First-principles data

monoclinic Al1 B2 Bi1 O6 (C2) / r2SCAN meta-GGA (remark: signs depend on the cell's orientation) / Pockels coefficient r61 -3.47 pm/V / Pockels coefficient r63 2.33 pm/V / Pockels coefficient r41 2.22 pm/V / Pockels coefficient r12 -2.17 pm/V / Pockels coefficient r22 -1.86 pm/V / Pockels coefficient r43 -1.64 pm/V
tetragonal In2 Sn1 Te4 (I-4) / r2SCAN and r2SCAN+rVV10 (remark: signs depend on the cell's orientation) / Pockels coefficient r41 -18.6 pm/V / Pockels coefficient r63 -4.97 pm/V / Pockels coefficient r51 -2.38 pm/V / Pockels coefficient r13 -0.85 pm/V
monoclinic Al1 O12 P2 S1 Ta1 (Cc) / r2SCAN meta-GGA (remark: signs depend on the cell's orientation) / Pockels coefficient r62 0.75 pm/V / Pockels coefficient r51 -0.33 pm/V / Pockels coefficient r53 -0.19 pm/V / Pockels coefficient r31 -0.04 pm/V
orthorhombic As1 S3 Y1 (Ama2) / r2SCAN and r2SCAN+rVV10 (remark: signs depend on the cell's orientation) / Pockels coefficient r42 7.14 pm/V / Pockels coefficient r23 7.02 pm/V / Pockels coefficient r33 6.71 pm/V / Pockels coefficient r51 0.59 pm/V / Pockels coefficient r13 0.49 pm/V
monoclinic Mg3 O4 Zn1 (Cm) / r2SCAN meta-GGA (remark: signs depend on the cell's orientation) / Pockels coefficient r53 -0.58 pm/V / Pockels coefficient r23 0.46 pm/V / Pockels coefficient r31 -0.33 pm/V / Pockels coefficient r42 0.31 pm/V